DFT results

With DFT (r2SCAN), we obtain for monoclinic KV2H5 [C2/m] a net moment per formula unit of 0.00 μB.
Calculations on orthorhombic Fe3InPb2 [Cmmm] with DFT (PBEsol) (remark: another spin order may be lower) yield a total magnetic moment of 6.00 μB/formula unit.
With DFT (r2SCAN), we obtain for monoclinic Sr24Ca7RhO32 [Pm] a magnetic moment of 0.00 μB/formula unit.
Calculations on ZnIn4SeS4 [R3m] with r²SCAN+rVV10 yield a net magnetic moment of 0.00 μB per formula unit.